La₂MgSnO₆ (No. 14) (600 K) was studied in r²SCAN, where its κL ∥ a (within one 100 nm grain) equals 2.0 W/(m K), its lattice thermal conductivity along the b axis within a single 100 nm grain equals 1.8 W/(m K) and its intragranular κ_lat along the c axis (grain size 100 nm) equals 2.0 W/(m K).
Ag₃VSe₂S₂ (No. 35) (300 K) was studied in r²SCAN+rVV10, where its κL ∥ a (within one 100 nm grain) equals 0.72 W/(m K), its lattice thermal conductivity along the b axis within a single 100 nm grain equals 0.79 W/(m K) and its intragranular κ_lat along the c axis (grain size 100 nm) equals 0.76 W/(m K).
Al3BC3 (P63cm) (at 300 K) was studied in r²SCAN, where its κL ∥ a (within one 100 nm grain) equals 20 W/(m K), its lattice thermal conductivity along the b axis within a single 100 nm grain equals 20 W/(m K) and its intragranular κ_lat along the c axis (grain size 100 nm) equals 7.3 W/(m K).
double perovskite Sr₂YOsO₆ (600 K) was studied in r²SCAN, where its κL ∥ a (within one 100 nm grain) equals 1.7 W/(m K), its lattice thermal conductivity along the b axis within a single 100 nm grain equals 1.6 W/(m K) and its intragranular κ_lat along the c axis (grain size 100 nm) equals 1.7 W/(m K).
Within r²SCAN+rVV10, NbP₂S₆ (No. 1) (300 K) is found to have a κL ∥ a (within one 100 nm grain) of 3.3 W/(m K), a lattice thermal conductivity along the b axis within a single 100 nm grain of 3.4 W/(m K) and an intragranular κ_lat along the c axis (grain size 100 nm) of 1.4 W/(m K).
Within r²SCAN+U, Mn₂FeCr₃O₈ (No. 166) (600 K) is found to have a κL ∥ a (within one 100 nm grain) of 7.0 W/(m K), a lattice thermal conductivity along the b axis within a single 100 nm grain of 7.0 W/(m K) and an intragranular κ_lat along the c axis (grain size 100 nm) of 6.5 W/(m K).
Ga2SiO4F2 (Pnma) (at 300 K) was studied in r²SCAN, where its κL ∥ a (within one 100 nm grain) equals 5.9 W/(m K), its lattice thermal conductivity along the b axis within a single 100 nm grain equals 5.9 W/(m K) and its intragranular κ_lat along the c axis (grain size 100 nm) equals 6.3 W/(m K).
Within r²SCAN+U, Bi2CoSnO6 (P21/c) (at 300 K) is found to have a κL ∥ a (within one 100 nm grain) of 1.2 W/(m K), a lattice thermal conductivity along the b axis within a single 100 nm grain of 1.2 W/(m K) and an intragranular κ_lat along the c axis (grain size 100 nm) of 1.4 W/(m K).
Within r²SCAN, Y2GeO5 (C2/c) (at 600 K) is found to have a κL ∥ a (within one 100 nm grain) of 1.8 W/(m K), a lattice thermal conductivity along the b axis within a single 100 nm grain of 1.8 W/(m K) and an intragranular κ_lat along the c axis (grain size 100 nm) of 1.7 W/(m K).
Tm₂O₂(CN₂) (No. 164) (300 K) was studied in r²SCAN, where its κL ∥ a (within one 100 nm grain) equals 7.3 W/(m K), its lattice thermal conductivity along the b axis within a single 100 nm grain equals 7.3 W/(m K) and its intragranular κ_lat along the c axis (grain size 100 nm) equals 3.9 W/(m K).
Within r²SCAN, clinopyroxene zinc metasilicate (No. 15) (300 K) is found to have a κL ∥ a (within one 100 nm grain) of 1.9 W/(m K), a lattice thermal conductivity along the b axis within a single 100 nm grain of 1.6 W/(m K) and an intragranular κ_lat along the c axis (grain size 100 nm) of 4.5 W/(m K).
Sr2CaO3 (Fddd) (at 600 K) was studied in r²SCAN, where its κL ∥ a (within one 100 nm grain) equals 2.3 W/(m K), its lattice thermal conductivity along the b axis within a single 100 nm grain equals 2.2 W/(m K) and its intragranular κ_lat along the c axis (grain size 100 nm) equals 2.0 W/(m K).
Within r²SCAN, Ca3Al2As4 (Pnnm) (at 300 K) is found to have a κL ∥ a (within one 100 nm grain) of 1.8 W/(m K), a lattice thermal conductivity along the b axis within a single 100 nm grain of 2.1 W/(m K) and an intragranular κ_lat along the c axis (grain size 100 nm) of 5.0 W/(m K).
Within r²SCAN+U, MgMnTi2O6 (R3) (at 300 K) is found to have a κL ∥ a (within one 100 nm grain) of 5.4 W/(m K), a lattice thermal conductivity along the b axis within a single 100 nm grain of 5.4 W/(m K) and an intragranular κ_lat along the c axis (grain size 100 nm) of 4.6 W/(m K).
aluminium nitride (No. 160) (300 K) was studied in r²SCAN, where its κL ∥ a (within one 100 nm grain) equals 92 W/(m K), its lattice thermal conductivity along the b axis within a single 100 nm grain equals 92 W/(m K) and its intragranular κ_lat along the c axis (grain size 100 nm) equals 62 W/(m K).
Within r²SCAN+U, Zn₂Ni₃O₈ (No. 186) (600 K) is found to have a κL ∥ a (within one 100 nm grain) of 5.8 W/(m K), a lattice thermal conductivity along the b axis within a single 100 nm grain of 5.8 W/(m K) and an intragranular κ_lat along the c axis (grain size 100 nm) of 2.9 W/(m K).
Within r²SCAN, KNaZnO₂ (No. 15) (300 K) is found to have a κL ∥ a (within one 100 nm grain) of 1.7 W/(m K), a lattice thermal conductivity along the b axis within a single 100 nm grain of 0.96 W/(m K) and an intragranular κ_lat along the c axis (grain size 100 nm) of 2.1 W/(m K).
BiCoRuO₆ (No. 149) (600 K) was studied in r²SCAN+U (remark: metallic, and in good metals electrons carry most of the heat; the lattice part leaves out scattering by electrons, so may be too high), where its κL ∥ a (within one 100 nm grain) equals 2.4 W/(m K), its lattice thermal conductivity along the b axis within a single 100 nm grain equals 2.4 W/(m K) and its intragranular κ_lat along the c axis (grain size 100 nm) equals 1.9 W/(m K).
α-manganomanganic oxide (600 K) was studied in r²SCAN+U, where its κL ∥ a (within one 100 nm grain) equals 6.1 W/(m K), its lattice thermal conductivity along the b axis within a single 100 nm grain equals 6.1 W/(m K) and its intragranular κ_lat along the c axis (grain size 100 nm) equals 2.9 W/(m K).
CuBO₂ (No. 122) (600 K) was studied in r²SCAN, where its κL ∥ a (within one 100 nm grain) equals 2.8 W/(m K), its lattice thermal conductivity along the b axis within a single 100 nm grain equals 2.8 W/(m K) and its intragranular κ_lat along the c axis (grain size 100 nm) equals 3.4 W/(m K).
Within r²SCAN+rVV10, boron nitride (No. 187) (600 K) is found to have a κL ∥ a (within one 100 nm grain) of 130 W/(m K), a lattice thermal conductivity along the b axis within a single 100 nm grain of 130 W/(m K) and an intragranular κ_lat along the c axis (grain size 100 nm) of 2.7 W/(m K).
La₃BO₃N₂ (No. 62) (600 K) was studied in r²SCAN, where its κL ∥ a (within one 100 nm grain) equals 1.4 W/(m K), its lattice thermal conductivity along the b axis within a single 100 nm grain equals 1.9 W/(m K) and its intragranular κ_lat along the c axis (grain size 100 nm) equals 1.4 W/(m K).
Within r²SCAN+rVV10, Rb2Ge2S5 (C2/c) (at 300 K) is found to have a κL ∥ a (within one 100 nm grain) of 0.40 W/(m K), a lattice thermal conductivity along the b axis within a single 100 nm grain of 0.34 W/(m K) and an intragranular κ_lat along the c axis (grain size 100 nm) of 0.37 W/(m K).
CaCTeO₅ (No. 61) (600 K) was studied in r²SCAN, where its κL ∥ a (within one 100 nm grain) equals 0.97 W/(m K), its lattice thermal conductivity along the b axis within a single 100 nm grain equals 1.2 W/(m K) and its intragranular κ_lat along the c axis (grain size 100 nm) equals 0.97 W/(m K).